Computed values

compound & symmetry & method & remark & phonon cut-off frequency ν_max [cm^-1] \\
\hline
NiTi₂(PO₄)₃ & R-3c, #167 & r²SCAN+U & has imaginary modes; may be too low, without LO-TO splitting & 1080 \\